Calculated properties

According to r2SCAN+rVV10, triclinic CsLi11TaSb3S16 [P-1] has a density of 2.81 g/cm³ and a cohesive energy of 3.71 eV/atom.